- LaOF(001)/Ca4Bi2O(001) interface: r2SCAN+rVV10 work of separation W_sep 0.98 J/m2, shortest interatomic distance across the interface 2.18 Å, potential step due to the interface dipole -0.06 eV
- LaCo2B6 [Immm]: DFT-r2SCAN G-modulus 161 GPa, elastic modulus 390 GPa, transverse contraction ratio 0.22, ρ_calc 6.41 g/cm^3, bulk modulus −V(∂P/∂V) 228 GPa, universal anisotropy 0.28
- TiAuIn [P6_3/mmc]: DFT-r2SCAN unscreened Drude plasma frequency ħω_p 3.11 eV, lowest plasmon excitation energy 11.89 eV, solar absorptance of an opaque sample 47 %, fraction of daylight transmitted by a 10-nm-thick film 24 %, average interband contribution to Im(ε) in the 800–2500 nm range 28
- amorphous Hf65Si35 oxynitride with 50% N: r2SCAN+rVV10 (remark: a learned potential made the glass) mean Born effective charge of hafnium 4.74 e, mean Born effective charge of nitrogen -2.93 e, mean Born effective charge of oxygen -2.42 e, mean Born effective charge of silicon 3.42 e
- Y5ZnS4 [I4/m]: DFT-r2SCAN Drude plasma energy ħΩ_p 2.68 eV, √⟨v_F²⟩ 4.40 ×10⁵ m/s, resistivity–mean free path product (ρλ) 32.2 ×10⁻¹⁶ Ω m², smallest principal plasma frequency 2.62 eV, largest intraband plasma frequency 2.80 eV, ρλ product along the best axis 29.7 ×10⁻¹⁶ Ω m²
- Na2CaRuCl8 [P2/m]: r2SCAN+rVV10 magnetization M 0.00 μB/atom
- La3Co2In3 [C2/m]: DFT-r2SCAN Drude plasma energy ħΩ_p 2.61 eV, √⟨v_F²⟩ 3.52 ×10⁵ m/s, resistivity–mean free path product (ρλ) 26.6 ×10⁻¹⁶ Ω m², smallest principal plasma frequency 2.00 eV, largest intraband plasma frequency 3.05 eV, ρλ product along the best axis 20.1 ×10⁻¹⁶ Ω m²
- yttrium chloride [P-31c]: r2SCAN+rVV10 calculated minimum direct band gap 5.36 eV
- Bi3InO6 [R-3], electron transport: HSE06 with spin–orbit coupling Seebeck coefficient at 300 K and a carrier concentration of 1e+18 cm⁻³ -614 uV/K, Seebeck coefficient at 300 K and a carrier concentration of 1e+19 cm⁻³ -416 uV/K, Seebeck coefficient at 300 K and a carrier concentration of 1e+20 cm⁻³ -223 uV/K, Seebeck coefficient at 300 K and a carrier concentration of 1e+21 cm⁻³ -83 uV/K
- SrMg5Ge3 [Cmcm]: DFT-HSE06 calculated band gap 0.00 eV
- NaBiTe2 [R-3m]: AM05 (remark: doubtful: it includes the strain energy of another functional's geometry) formation energy -0.52 eV per atom
- C14H34N12O12S4 [P-1]: r2SCAN+rVV10 electron effective mass along a direction 13° from [11−1] 12 m₀
- Ti2PtCu3 [Fddd]: DFT-r2SCAN main component V_zz of the EFG tensor at Ti 3.00 ×10²¹ V/m², asymmetry parameter η of the Ti EFG tensor 0.55, magnitude of e²qQ/h at the Ti site 17.9 MHz, highest Ti NQR frequency 3.71 MHz
- Mg3Pt12Cu [P4/mmm]: DFT-r2SCAN cell volume per atom 15.0 Å^3/atom
- LiTaSe3 [C2]: DFT-r2SCAN ΔE(VB1–VB2) 0.01 eV
- Ag2GaSnTe4 [Fmm2]: r2SCAN+rVV10 maximum ρλ over the transport axes 325 ×10⁻¹⁶ Ω m²